First-principles data

DFT-PBEsol predicts that Al1 Fe3 Si2 [P6/mmm] (remark: other calculations of this phase find no net moment) has a net magnetic moment of 4.00 μB per formula unit.

DFT-r2SCAN predicts that Ag3 Co3 Cu1 [R3m] (remark: another spin order may be lower) has a M_tot per f.u. of 5.64 μB.

r2SCAN+U+rVV10 gives Ag2 Cl8 Ni1 Sr1 [P2/m] a total magnetic moment of 0.00 μB/formula unit.

AM05 predicts that RbFeMo2O8 [P-3] (remark: not the ground state) has a total magnetic moment of 5.00 μB per formula unit.

DFT-r2SCAN gives Pd2 Si1 [Pnma] a magnetic moment per formula unit of 0.00 μB.

DFT-r2SCAN gives Ga1 In3 O6 [R-3] a net moment of 0.00 μB/formula unit.

PBEsol+SOC predicts that Ag1 Al1 Ga2 Pr1 [I-4m2] (remark: another spin order may be lower) has a total magnetic moment of 2.18 μB/formula unit.

r2SCAN+rVV10 gives ilmenite-type TlSbO3 a magnetic moment of 0.00 μB per formula unit.

r2SCAN+rVV10 gives Cs2IrS2 [Immm] a magnetic moment of 0.00 μB per formula unit.

DFT-r2SCAN predicts that ZrMo2O5 [Pmmn] has a total spin moment per formula unit of 0.00 μB.

DFT-HSE06 predicts that Mn4 Ni5 Pd1 [Pmmm] (remark: doubtful: it relaxed to a cell whose proportions differ from the given one's by over 8%; another spin order may be lower) has a total magnetic moment of 21.01 μB per formula unit.

DFT-r2SCAN gives Sr2ErNbO6 [C2/m] (remark: 4f moments left out) a net magnetic moment of 0.00 μB/formula unit.

r2SCAN+rVV10 gives Cd3 I4 Te1 [I-4m2] a total magnetic moment of 0.00 μB per formula unit.

LDA (VWN) gives Eu2O2S [P-3m1] a total spin moment of 12.0 μB/formula unit.

DFT-r2SCAN gives Zr13Pd11Cu2Pb13 [P1] a magnetic moment of 0.00 μB/formula unit.

DFT-r2SCAN predicts that Np2Co3Si [P63/mmc] has a magnetic moment of 0.00 μB/formula unit.